Calculated properties

crystal	symmetry	system	functional	remark	result
amorphous 66.7SiO<sub>2</sub>·14.7B<sub>2</sub>O<sub>3</sub>·12Na<sub>2</sub>O·6.7Al<sub>2</sub>O<sub>3</sub>	-	-	r2SCAN+rVV10	a learned potential made the glass	harmonic heat capacity (100 K) 0.318 J/(g K); harmonic heat capacity (150 K) 0.473 J/(g K); harmonic heat capacity (200 K) 0.601 J/(g K); harmonic heat capacity (250 K) 0.710 J/(g K); harmonic heat capacity (300 K) 0.801 J/(g K); harmonic heat capacity (400 K) 0.941 J/(g K)
Ti2O3F2	C2/c	-	HSE06	-	theoretical least direct gap 4.42 eV
C<sub>2</sub>H<sub>6</sub>Zn	P2<sub>1</sub>/c, no. 14	pressurized to 1 GPa	HSE06+BSE	-	binding energy of the lowest direct exciton 1.164 eV; energy of the lowest bright exciton 4.590 eV; refractive index at 589 nm with excitons 1.898
BeCd<sub>4</sub>S<sub>5</sub>	I-4, no. 82	-	r2SCAN	signs depend on the cell's orientation	Pockels coefficient (r41) -2.10 pm/V; Pockels coefficient (r63) -1.97 pm/V; Pockels coefficient (r51) -1.63 pm/V; Pockels coefficient (r13) -1.62 pm/V
KGeWO<sub>5</sub>	C2/c, no. 15	-	r2SCAN+U	-	field gradient Vzz (K) 3.09 ×10²¹ V/m²; field gradient's asymmetry (K) 0.07; quadrupole coupling size (K) 4.51 MHz; highest NQR line (K) 2.26 MHz; field gradient Vzz (Ge) 1.74 ×10²¹ V/m²; field gradient's asymmetry (Ge) 0.67
Mg<sub>4</sub>SrGe<sub>3</sub>	P4/mmm, no. 123	-	r2SCAN	-	formation energy -0.5 eV per atom
BiMg<sub>2</sub>O<sub>6</sub>P	Cmcm, no. 63	-	r2SCAN	-	static dielectric constant 15
AlKS<sub>2</sub>	C2/c, no. 15	-	HSE06	-	theoretical least direct gap 4.59 eV; theoretical band gap with spin-orbit coupling 4.59 eV
NiLaCaO<sub>4</sub>	I4mm, no. 107	-	r2SCAN+U	-	field gradient Vzz (Ca) -1.98 ×10²¹ V/m²; field gradient's asymmetry (Ca) 0.00; quadrupole coupling size (Ca) 1.95 MHz; highest NQR line (Ca) 0.419 MHz; field gradient Vzz (La) -11.8 ×10²¹ V/m²; field gradient's asymmetry (La) 0.00
Cu<sub>2</sub>Ba<sub>3</sub>Rb<sub>2</sub>Sb<sub>2</sub>S<sub>10</sub>	C2/m, no. 12	-	r2SCAN+rVV10	-	mean Bader basin volume (Rb) 26.6 Å³; mean Bader basin volume (Ba) 25.8 Å³; mean Bader basin volume (Cu) 13.1 Å³; mean Bader basin volume (Sb) 24.6 Å³; mean Bader basin volume (S) 27.9 Å³
La2Pt6P3	I41/amd	-	r2SCAN	-	electrons per atom (filled shells, P 3p) 3.5; band centre from the Fermi level (filled shells, P 3p) -5.07 eV
Mo<sub>3</sub>VNb<sub>4</sub>	Pmmm, no. 47	-	r2SCAN	-	states at the Fermi level 0.78 per eV per atom
KHgCoCl6	C2	-	HSE06	-	theoretical least direct gap 2.38 eV; theoretical band gap with spin-orbit coupling 2.31 eV
TaZnO<sub>3</sub>F	P-1, no. 2	-	r2SCAN	-	shear modulus 36.1 GPa; Young's modulus 93.0 GPa; Poisson ratio 0.29; density 6.81 g/cm³; hydrostatic bulk modulus 42.4 GPa; universal anisotropy index 4.4
Li<sub>3</sub>AlB<sub>2</sub>O<sub>6</sub>	P-1, no. 2	calculated at 600 K	r2SCAN	-	cubic forces at classical thermal displacements percent of harmonic 20; four phonon percent of heat carrying phonons scattering 21; tunnelling percent of conductivity 33
NiY<sub>2</sub>(10-1) surface	C2/m, no. 12	-	r2SCAN	-	surface energy 0.9 J/m²
Péligot's salt (KCrO<sub>3</sub>Cl)	-	electrons in the conduction band	HSE06 with spin–orbit coupling	The electrons are so heavy that they may hop rather than move in bands, which the calculation assumes	Seebeck coefficient at 300 K (doping 1e+18 per cm³) -735 μV/K; Seebeck coefficient at 300 K (doping 1e+19 per cm³) -537 μV/K; Seebeck coefficient at 300 K (doping 1e+20 per cm³) -340 μV/K; Seebeck coefficient at 300 K (doping 1e+21 per cm³) -154 μV/K
Cm(CN<sub>2</sub>)Cl	P2<sub>1</sub>/m, no. 11	-	r2SCAN	-	energy above hull 0.0 meV/atom; cohesive energy 5.76 eV/atom; density 7.13 g/cm³; net moment 0.00 μB per formula unit; formation energy with spin-orbit coupling -1.293 eV/atom
YVOSe2	C2/m	-	r2SCAN	-	vibrational free energy (50 K) 39 meV/atom; vibrational free energy (100 K) 36 meV/atom; vibrational free energy (200 K) 20 meV/atom; vibrational free energy (298 K) -6 meV/atom; vibrational free energy (600 K) -128 meV/atom; vibrational free energy (1000 K) -347 meV/atom
K2CeBiS4	P2/m	-	r2SCAN+rVV10	-	electron density of states mass 0.57 m_e; effective density of conduction states at 300 K 1.1e+19 per cm³; distance to the next conduction band of its spin 0.44 eV; distance to the conduction bottom of the other spin 0.03 eV; hole density of states mass 16 m_e; effective density of valence states at 300 K 1.5e+21 per cm³
amorphous 77Ta<sub>2</sub>O<sub>5</sub>·18Ga<sub>2</sub>O<sub>3</sub>·5Nb<sub>2</sub>O<sub>5</sub>	-	-	r2SCAN+rVV10	a learned potential made the glass	density 6.860 g/cm³; Young's modulus 82.167 GPa; mean coordination of the cations 5.417; mean bond length 1.950 Å; formation energy -2.864 eV/atom
La4CuTe3	Cmmm	-	r2SCAN+rVV10	-	formation energy -1.4 eV per atom
Zn<sub>4</sub>NiCo	Cmmm, no. 65	-	r2SCAN	-	elastic constant (C11) 242 GPa; elastic constant (C12) 89.6 GPa; elastic constant (C13) 94.4 GPa; elastic constant (C22) 189 GPa; elastic constant (C33) 147 GPa
Al<sub>9</sub>Ni<sub>6</sub>ScTb<sub>2</sub>	P6/mmm, no. 191	-	r2SCAN	-	bulk modulus 126 GPa